Calculated properties

[r2SCAN with HSE06's shift] amorphous Sn40In36Si24 oxide (remark: a learned potential made the glass): refractive index at 633 nm = 1.951
[r2SCAN with HSE06's shift] a-(ZnO)0.39(SnO2)0.297(ZrO2)0.287(Ga2O3)0.026 (remark: a learned potential made the glass): refractive index at 633 nm = 2.075
[r2SCAN with HSE06's shift] amorphous Ga89Al11 oxide (remark: a learned potential made the glass): refractive index at 633 nm = 1.865
[r2SCAN with HSE06's shift] amorphous Sn69Ga14Si11In6 oxide (remark: a learned potential made the glass): refractive index at 633 nm = 1.995
[r2SCAN with HSE06's shift] a-(SnO2)0.726(Ga2O3)0.217(In2O3)0.057 (remark: a learned potential made the glass): refractive index at 633 nm = 2.024
[r2SCAN with HSE06's shift] a-Si42N32H26 (at.%, density 2.024 g/cm³) (remark: a learned potential made the glass; this method failed a lab check: refractive index): refractive index at 633 nm = 2.305
[r2SCAN with HSE06's shift] a-Si77C15N8 (at.%, density 2.484 g/cm³) (remark: a learned potential made the glass; this method failed a lab check: refractive index): refractive index at 633 nm = 3.621
[r2SCAN with HSE06's shift] a-(Ga2O3)0.242(SnO2)0.422(ZnO)0.335 (remark: a learned potential made the glass): refractive index at 633 nm = 2.005
[r2SCAN with HSE06's shift] a-(SnO2)0.551(Ga2O3)0.232(In2O3)0.217 (remark: a learned potential made the glass): refractive index at 633 nm = 2.034
[r2SCAN with HSE06's shift] a-Si73C27 (at.%, density 2.174 g/cm³) (remark: a learned potential made the glass; this method failed a lab check: refractive index): refractive index at 633 nm = 3.515
[r2SCAN with HSE06's shift] amorphous Si41C29N22B8 at 2.530 g/cm³ (remark: a learned potential made the glass; this method failed a lab check: refractive index): refractive index at 633 nm = 2.534
[r2SCAN with HSE06's shift] amorphous C39H34Si27 at 1.795 g/cm³ (remark: a learned potential made the glass; this method failed a lab check: refractive index): refractive index at 633 nm = 2.088